We ran PBEsol+SOC on Eu4Sb2O in I4/mmm and found that its density of states within about 0.2 eV of the Fermi level is 1.628 states/eV per atom, its largest spin moment on one atom is 6.594 μB and its largest orbital moment on one atom, in size is 0.285 μB.